Computed values

At the r2SCAN+rVV10 level, monoclinic NbSBr3 (C2/c, no. 15) shows an electron effective mass of 3.30 mₑ.
According to HSE, the C–C complex (CO–CO) in low quartz (SiO2) has an Eb (EF at midgap, positive means attraction) of 4.72 eV and an Eb (neutral defects, positive means attraction) of 4.72 eV.